First-principles data

PdAg2Cl4 in Cmce, No. 64, mobile electrons / HSE06 + SOC / highest power factor over relaxation time (300 K) 9.2 ×10¹⁰ W/(m K² s) / highest power factor over relaxation time (600 K) 9.1 ×10¹⁰ W/(m K² s) / highest power factor over relaxation time (900 K) 7.2 ×10¹⁰ W/(m K² s)